Simulation summary

## intermetallic Ba2PdAu3Al4 (P-4m2)
r²SCAN results
distance to the convex hull: 77 meV/atom
energy of cohesion: 3.94 eV atom⁻¹
electronic DOS g(E_F): 0.55 per eV per atom
unenhanced Sommerfeld coefficient γ: 13.0 mJ/(mol K²)
density ρ: 8.02 g/cm^3
SOC-corrected formation energy: -0.685 eV atom⁻¹

## intermetallic Ca6Ag2Ga (Fmmm)
r²SCAN results
distance to the convex hull: 38 meV/atom
energy of cohesion: 2.60 eV atom⁻¹
electronic DOS g(E_F): 0.56 per eV per atom
unenhanced Sommerfeld coefficient γ: 11.97 mJ/(mol K²)
density ρ: 3.17 g/cm^3

## Sc8CN3S4 (R-3m)
r²SCAN results
distance to the convex hull: 36 meV/atom
energy of cohesion: 6.11 eV atom⁻¹
electronic DOS g(E_F): 0.32 per eV per atom
unenhanced Sommerfeld coefficient γ: 12.0 mJ/(mol K²)
density ρ: 3.87 g/cm^3

## amorphous Y2O3–ZrO2–HfO2 (27.4 mol% Y2O3, 54.8 mol% ZrO2, 17.8 mol% HfO2)
r²SCAN+rVV10 results
remark: a learned potential made the glass
phonon entropy at 300 K: 2.43 k_B per atom
zero-point energy: 64.1 meV/atom

## calcium copper oxide CaCuO2 (P4/mmm), +1.5% axial strain along [110] at fixed cross-section
PBEsol+DMFT results
Sommerfeld coefficient γ: 3.936 mJ/(mol K²)

## intermetallic CoRh2 (Cm)
r²SCAN results
distance to the convex hull: 40 meV/atom
energy of cohesion: 5.18 eV atom⁻¹
electronic DOS g(E_F): 1.05 per eV per atom
unenhanced Sommerfeld coefficient γ: 7.44 mJ/(mol K²)
density ρ: 11.24 g/cm^3

## Ca2Au3InAl4 (P-4m2)
r²SCAN results
distance to the convex hull: 45 meV/atom
energy of cohesion: 3.73 eV atom⁻¹
electronic DOS g(E_F): 0.41 per eV per atom
unenhanced Sommerfeld coefficient γ: 9.7 mJ/(mol K²)
density ρ: 7.16 g/cm^3
SOC-corrected formation energy: -0.632 eV atom⁻¹

## neodymium iron germanide NdFe2Ge2 (I4/mmm)
r²SCAN results
distance to the convex hull: 6 meV/atom
electronic DOS g(E_F): 0.42 per eV per atom
unenhanced Sommerfeld coefficient γ: 5.00 mJ/(mol K²)
density ρ: 7.59 g/cm^3
net moment of the non-4f electrons: 5.36 μB per formula unit

## intermetallic TiIr (Pmma)
PBEsol+DMFT results
Sommerfeld coefficient γ: 4.290 mJ/(mol K²)

## CsPaOS2 (P21/m)
r²SCAN+rVV10 results
constant-volume heat capacity at 50 K: 45.5 J/(mol K)
constant-volume heat capacity at 100 K: 78.5 J/(mol K)
constant-volume heat capacity at 200 K: 104.0 J/(mol K)
constant-volume heat capacity at 298 K: 113.0 J/(mol K)
constant-volume heat capacity at 600 K: 121.0 J/(mol K)
constant-volume heat capacity at 1000 K: 123.5 J/(mol K)

## intermetallic YScPd2 (Fm-3m), using the YScCu2 cell parameters
PBEsol+DMFT results
Sommerfeld coefficient γ: 5.756 mJ/(mol K²)

## intermetallic Ta5Zn (P4/mmm)
r²SCAN results
distance to the convex hull: 54 meV/atom
energy of cohesion: 6.88 eV atom⁻¹
electronic DOS g(E_F): 0.88 per eV per atom
unenhanced Sommerfeld coefficient γ: 12.42 mJ/(mol K²)
density ρ: 15.52 g/cm^3
SOC-corrected formation energy: -0.002 eV atom⁻¹

## Ti4MoWNi2 (P4/mmm)
PBEsol+DMFT results
Sommerfeld coefficient γ: 21.560 mJ/(mol K²)

## aluminum gallium nitride Al2GaN3 (P-3m1)
PET-OMAD-S (machine-learned potential) results
third-law entropy at 298.15 K: 81.36 J/(mol K)

## LaBi2O4Se (P4/mmm)
r²SCAN results
distance to the convex hull: 80 meV/atom
energy of cohesion: 4.64 eV atom⁻¹
electronic DOS g(E_F): 0.18 per eV per atom
unenhanced Sommerfeld coefficient γ: 3.36 mJ/(mol K²)
density ρ: 7.90 g/cm^3
SOC-corrected formation energy: -1.739 eV atom⁻¹

## intermetallic RuIr2Co, film with its surfaces parallel to the (100) planes, approximately 8 Å in thickness, {110}-oriented in the parent tetragonal frame, platinum in place of the outermost ruthenium
PBEsol+DMFT results
Sommerfeld coefficient γ: 23.232 mJ/(mol K²)

## intermetallic AuSn5 (Cmmm)
r²SCAN results
distance to the convex hull: 229 meV/atom
energy of cohesion: 3.11 eV atom⁻¹
electronic DOS g(E_F): 0.46 per eV per atom
unenhanced Sommerfeld coefficient γ: 6.54 mJ/(mol K²)
density ρ: 8.51 g/cm^3
SOC-corrected formation energy: 0.189 eV atom⁻¹

## antiperovskite Y3InC
GGA-PBEsol results
lowest ω_opt(Γ) (< 0 if imaginary): 101.9 1/cm
heat capacity at 300 K under constant pressure: 114.95 J/(mol K)
third-law entropy at 298.15 K: 169.10 J/(mol K)

## SrBi2NiSe5 (P21/m)
PET-OMat, harmonic, at constant volume, on a structure that the potential relaxed and DFT didn't results
constant-volume heat capacity C_V at 298 K (MLIP, harmonic approximation): 217.8 J/(mol K)

## amorphous ZnO–Ga2O3–WO3 (66.7 mol% ZnO, 11.1 mol% Ga2O3, 22.2 mol% WO3)
r²SCAN+rVV10 results
remark: a learned potential made the glass
phonon entropy at 300 K: 2.68 k_B per atom
zero-point energy: 65.6 meV/atom

## RbLuO2 (R-3m)
r²SCAN results
constant-volume heat capacity at 50 K: 23.6 J/(mol K)
constant-volume heat capacity at 100 K: 47.6 J/(mol K)
constant-volume heat capacity at 200 K: 75.2 J/(mol K)
constant-volume heat capacity at 298 K: 86.8 J/(mol K)
constant-volume heat capacity at 600 K: 96.0 J/(mol K)
constant-volume heat capacity at 1000 K: 98.4 J/(mol K)

## intermetallic Pt3Ni (I4/mmm), (100) facet, 7.7 Å slab
PBEsol+DMFT results
Sommerfeld coefficient γ: 22.028 mJ/(mol K²)

## intermetallic Ni2Zn2Al (Imma)
r²SCAN results
distance to the convex hull: 62 meV/atom
energy of cohesion: 3.51 eV atom⁻¹
electronic DOS g(E_F): 0.38 per eV per atom
unenhanced Sommerfeld coefficient γ: 4.50 mJ/(mol K²)
density ρ: 6.89 g/cm^3

## yttrium copper phosphide YCuP2 (Fmm2)
r²SCAN results
distance to the convex hull: 28 meV/atom
energy of cohesion: 4.68 eV atom⁻¹
electronic DOS g(E_F): 0.16 per eV per atom
unenhanced Sommerfeld coefficient γ: 1.56 mJ/(mol K²)
density ρ: 5.23 g/cm^3